Calculated properties

K8Ag8Bi7GaCl40 in P-1, spin-unpolarized by HSEsol => calculated least direct gap 3.64 eV, density 3.58 g/cm³
C2H7ClN4S in P21/c by HSE06 => calculated least direct gap 3.96 eV, calculated band gap with spin-orbit coupling 3.96 eV
YZnF5 in C2/c by GW (G0W0 from r²SCAN) => calculated least direct gap 9.77 eV, quasiparticle weight at valence top 0.81, quasiparticle weight at conduction bottom 0.88, calculated band gap with spin-orbit coupling 9.76 eV, calculated least direct gap with spin-orbit coupling 9.76 eV
Sc11Nb3O24 in P1 by HSE06 => calculated least direct gap 4.85 eV, calculated band gap with spin-orbit coupling 4.79 eV
IrSF in R3m by r²SCAN+rVV10 => calculated least direct gap 2.35 eV, calculated band gap with spin-orbit coupling 1.16 eV
TlNbO3 in R-3 by HSE06 => calculated least direct gap 3.77 eV, calculated band gap with spin-orbit coupling 2.96 eV, calculated least direct gap with spin-orbit coupling 3.50 eV
YF3 in Cmcm by GW (G0W0 from r²SCAN) => calculated least direct gap 12.17 eV, quasiparticle weight at valence top 0.81, quasiparticle weight at conduction bottom 0.86, calculated band gap with spin-orbit coupling 12.03 eV, calculated least direct gap with spin-orbit coupling 12.17 eV
Na2PbGeBr6 in R3 by r²SCAN+rVV10 => calculated least direct gap 2.61 eV, calculated band gap with spin-orbit coupling 1.93 eV